First-principles data

[r2SCAN+D3(BJ)] LaTlO₃ [P6₃/mmc, #194]: formation enthalpy = -2.30 eV atom⁻¹